Simulation summary

According to N12, Co₅NiPt₂ intermetallic (Amm2, No. 38) has a total magnetization of 9.68 μB per formula unit.
According to r2SCAN, bismuth cobalt oxide (Bi₁₂CoO₂₀) (I23, No. 197) (remark: the magnetic order is undecided) has a net magnetic moment of 5.00 μB/formula unit.